## chalcopyrite ZnGeP2, gap: HSE06, wavelength: 589, thickness: 500
r2SCAN results
theoretical Kane energy of the transition across the least direct gap: 0.00 eV

## ScAsS4 [P-1]
r2SCAN results
theoretical Kane energy of the transition across the least direct gap: 0.00 eV